AgAuS [P21/m]
functional: PET-OMat-S+D3(BJ) (machine-learned potential)
cell volume: 130.6 Å³
number of formula units Z: 2